Computed values

PBE+D3(BJ) gives cubic In2ZnS4 a unit cell volume (Z = 8) of 1211 Å³. r2SCAN predicts that cubic BeNi2Li (Fm-3m) has a unit cell volume of 149.3 Å³ and a number of atoms in the cell of 16. MACE-MPA-0 (machine-learned potential) predicts that YHfPt6 (Amm2) has a unit cell volume of 816.8 Å³ and a number of formula units Z of 6. N12 predicts that SnPbSi2O8 (P2/m) has a unit cell volume (12 atoms) of 121.8 Å³. r2SCAN predicts that cubic SnPtPdSc (F-43m) has a unit cell volume (16 atoms) of 280.8 Å³ and a volume per atom of 17.55 Å³. PBEsol gives SrC2N2Se2 (C2/c) a unit cell volume (Z = 4) of 560.3 Å³ and a volume per atom of 20.01 Å³. r²SCAN+D4 gives monoclinic C7H12Cl6N6O6 (C2) a unit cell volume (Z = 2) of 856.6 Å³ and a volume per atom of 11.58 Å³. r²SCAN+rVV10 predicts that InSn3Cl7 (C2/m) has a unit cell volume of 611.4 Å³, a number of atoms in the cell of 22 and a volume per atom of 27.79 Å³. PET-OMat-S (machine-learned potential) gives SnSe (P-6m2) a unit cell volume of 56.31 Å³ and a number of atoms in the cell of 2. HSE06 predicts that orthorhombic Zn2SrGeSi (Fmm2) has a unit cell volume of 398.6 Å³ and a number of formula units Z of 4. PBE gives W3N8 (Cmmm) a unit cell volume (22 atoms) of 270.3 Å³. r2SCAN gives NaCaPd6 (P4/mmm) a unit cell volume (Z = 1) of 131.0 Å³ and a volume per atom of 16.37 Å³. r2SCAN predicts that monoclinic HgPb2STeSe (Cm) has a unit cell volume of 696.2 Å³, a number of formula units Z of 4 and a volume per atom of 29.01 Å³. r2SCAN predicts that tetragonal OsO2Cl (P4/mmm) has a unit cell volume (Z = 1) of 68.16 Å³. rev-vdW-DF2 predicts that rhombohedral LaH2Cl (R-3m) has a unit cell volume (hexagonal axes, 24 atoms) of 411.3 Å³. LDA gives Li2SbVO6 (R-3) a unit cell volume (hexagonal axes) of 283.8 Å³, a number of atoms in the cell of 30 and a volume per atom of 9.460 Å³. r2SCAN gives orthorhombic Na2RbBO3 (Pmmn) a unit cell volume of 190.5 Å³ and a number of atoms in the cell of 14. r2SCAN predicts that orthorhombic Co3Mn2Si (Cmmm) has a unit cell volume of 267.6 Å³, a number of atoms in the cell of 24 and a volume per atom of 11.15 Å³. optPBE-vdW predicts that Ni3AgCu4 (Pmm2) has a unit cell volume (8 atoms) of 99.31 Å³ and a volume per atom of 12.41 Å³. r2SCAN gives alpha-PbO2 (Pbcn) a unit cell volume of 164.4 Å³ and a number of formula units Z of 4. r2SCAN gives cubic CdNaSb (F-43m) a unit cell volume of 335.0 Å³, a number of formula units Z of 4 and a volume per atom of 27.92 Å³. MACE-MPA-0 (machine-learned potential) gives Mg2CdPb (Pmm2) a unit cell volume of 97.39 Å³ and a number of atoms in the cell of 4. r2SCAN predicts that CaSrNF (R3m) has a unit cell volume (hexagonal axes) of 205.7 Å³ and a number of formula units Z of 3. PET-OMat-S (machine-learned potential) gives tetragonal Ru2HfZr (P4/mmm) a unit cell volume of 69.08 Å³, a number of formula units Z of 1 and a volume per atom of 17.27 Å³.